Task: estimate the r2SCAN+SOC result for orthorhombic MoSe₂Cl₁₂ (space group #43).
Answer: spin-only saturation magnetization μ₀M_s 0.06 T

Q: What does r2SCAN+SOC give for V4Co2C (space group Fd-3m)?
A: The spin-only saturation magnetization μ₀M_s is 0.56 T.

Q: What does r2SCAN+SOC give for Mn2VSi (space group Fm-3m)?
A: The spin-only saturation magnetization μ₀M_s is 0.26 T.

Task: estimate the r2SCAN+SOC result for Cs2Cu2CrS4 (space group P42/mcm).
Answer: spin-only saturation magnetization μ₀M_s 0.11 T

Task: estimate the r2SCAN+SOC result for monoclinic Ni₅Rh₂ (space group #15).
Answer: spin-only saturation magnetization μ₀M_s 0.87 T

Q: What does r2SCAN+SOC give for CrMnAl2 (space group P4mm)?
A: The spin-only saturation magnetization μ₀M_s is 0.16 T.

Q: What does r2SCAN+SOC give for tetragonal FePd₄Cu₅ (space group #123)?
A: The spin-only saturation magnetization μ₀M_s is 0.30 T.

Task: estimate the r2SCAN+SOC result for rhombohedral Ca₂Ni₁₇ (space group #166).
Answer: spin-only saturation magnetization μ₀M_s 0.52 T

Q: What does r2SCAN+SOC give for orthorhombic TaCoAs (space group #62)?
A: The spin-only saturation magnetization μ₀M_s is 0.22 T.

Task: estimate the r2SCAN+SOC result for Co7Ga3 (space group C2/m).
Answer: spin-only saturation magnetization μ₀M_s 1.09 T

Q: What does r2SCAN+SOC give for orthorhombic Fe₂Rh₃Al (space group #65)?
A: The spin-only saturation magnetization μ₀M_s is 1.29 T.